| compound | symmetry | theory | remark | result |
|---|---|---|---|---|
| 1T-ZrTe2 | - | r2SCAN | - | conventional cell volume (3 atoms) 97.65 Å³ |
| Zn2LaAuTe4 | P2/m | PET-OMat-S (machine-learned potential) | - | unit cell volume (8 atoms) 225.0 Å³ |
| In2SbBi | #122 | PBEsol | - | unit cell volume 580.2 Å³; number of atoms in the cell 16; volume per atom 36.26 Å³ |
| delafossite AgInO2 | R-3m | r2SCAN | - | volume of the conventional unit cell (hexagonal axes, Z = 3) 177.0 Å³ |
| PbRhIrTi | #119 | HSE06 | - | unit-cell volume 128.3 Å³; number of formula units Z 2 |
| KCuInS3 | Imm2 | PET-MAD-S 1.6 (machine-learned potential) | - | conventional cell volume (Z = 2) 257.6 Å³; volume per atom 21.47 Å³ |
| CoTi3 | #63 | PBE | - | unit cell volume (Z = 4) 247.5 Å³; volume per atom 15.47 Å³ |
| Zr2SrBaO6 | #65 | r2SCAN | - | cell volume (20 atoms) 289.4 Å³; volume per atom 14.47 Å³ |
| Pd2PtCdIn2 | Pmc21 | PBEsol | - | unit-cell volume (12 atoms) 204.2 Å³ |
| Pt3U | #221 | r2SCAN | - | cell volume (Z = 1) 71.56 Å³ |
| Mg2GeSiN4 | #31 | r2SCANh | - | unit cell volume 176.5 Å³; number of formula units Z 2; volume per atom 11.03 Å³ |
| TiNi2Al5 | P2/m | LDA | - | volume of the conventional unit cell 108.9 Å³; number of formula units Z 1 |
| Au6W7Ta8 | #12 | r2SCAN | - | unit cell volume (Z = 2) 713.6 Å³; volume per atom 16.99 Å³ |
| PtCo3Fe | #11 | r2SCAN | - | volume of the conventional unit cell (Z = 2) 121.0 Å³ |
| AuPd3V2 | #8 | r2SCAN | - | unit cell volume 178.8 Å³; number of formula units Z 2 |
| BiIn2Cu6Sb | #187 | rSCAN | - | volume of the conventional unit cell (10 atoms) 178.9 Å³; volume per atom 17.89 Å³ |
| Ag5Cu | P4/mmm | PBEsol | - | cell volume 94.68 Å³; number of formula units Z 1 |
| KCeAuTe3 | P21/m | r2SCAN+rVV10 | - | cell volume (Z = 2) 404.9 Å³ |
| ReSeTe | #2 | rev-vdW-DF2 | - | cell volume V (Z = 4) 283.6 Å³ |
| GaPd2SrP | #107 | PET-OMAD-S (machine-learned potential) | - | volume of the conventional unit cell (10 atoms) 183.5 Å³ |
| Ti3InN5 | #6 | r2SCAN | - | conventional cell volume (72 atoms) 1009 Å³ |
| PdLi2O2 | #71 | PET-OMat-S (machine-learned potential) | - | conventional cell volume 106.4 Å³; number of atoms in the cell 10 |
| Zr3HfCr2N6 | P-62m | MACE-MPA-0 (machine-learned potential) | - | unit-cell volume (12 atoms) 132.0 Å³; volume per atom 11.00 Å³ |
| Fe2BaS3 | #63 | PET-MAD-S 1.6 (machine-learned potential) | - | unit cell volume (24 atoms) 476.4 Å³ |
| TiS3 | #11 | PBE+D3(BJ) | - | unit cell volume 142.2 Å³; number of formula units Z 2; volume per atom 17.77 Å³ |
| NbNiO3 | #1 | PBE+U | - | unit cell volume (10 atoms) 114.4 Å³ |
| NaBH3 | #2 | PET-OMAD-S (machine-learned potential) | - | volume of the unit cell 93.75 Å³; number of atoms in the cell 10 |
| Hg5CdSe6 | #5 | LDA | doubtful: it relaxed to a cell whose proportions differ from the given one's by over 8% | unit cell volume 565.5 Å³; number of atoms in the cell 24 |
| NbZrTi2Ge2Si6 | #21 | PBEsol | - | unit cell volume (24 atoms) 359.0 Å³ |
| Gd2Ca2O5 | #12 | r2SCAN | - | cell volume (Z = 12) 1576 Å³ |
| VMg4PAs6 | #8 | PET-OMAD-S (machine-learned potential) | - | conventional cell volume (Z = 2) 588.0 Å³ |
| In2AgCu3 | #1 | PET-OMat-S (machine-learned potential) | doubtful | cell volume (6 atoms) 99.00 Å³ |